Calculated properties

With r²SCAN+rVV10 with HSE06 band edges, we obtain for a Ni interstitial in 2H-MoS2 (P63/mmc, no. 194) (remark: further charges may be stable) a transition level above valence band (+1/0) of 0.16 eV and a transition level below conduction band (+1/0) of 1.31 eV.
With r²SCAN with HSE06 band edges, we obtain for N on O's site in Ba4SrO5 (I4/m) (site 2b at 0 0 0.5) a transition level above valence band (0/-1) of 2.25 eV and a transition level below conduction band (0/-1) of 1.23 eV.